First-principles data

1. Mn₂P₅O₁₆ [P2/c, no. 13]: r2SCAN+U elastic shear modulus 38.7 GPa, E-modulus 91.9 GPa, Poisson ratio (ν) 0.19, density ρ 2.82 g/cc, K 49.0 GPa, elastic anisotropy index Aᵁ 0.40
2. InAu₆Ti [C2/m, no. 12]: DFT (r2SCAN) elastic shear modulus 28.9 GPa, E-modulus 81.1 GPa, Poisson ratio (ν) 0.40, density ρ 15.8 g/cc, K 139 GPa, elastic anisotropy index Aᵁ 1.3